Simulation summary

r2SCAN+rVV10 run on CsYFeS3 [P2_1/m] finished: cell volume per atom = 28 A^3/atom
r²SCAN run on SrAg2Ga [R-3m], -1.6% uniaxial strain along [1-100] finished: cell volume per atom = 24 A^3/atom
r²SCAN run on CeMg2Cu9 [P6_3/mmc] finished: cell volume per atom = 15 A^3/atom
r²SCAN run on La(SeO3)2 [P2_1/c] finished: cell volume per atom = 16 A^3/atom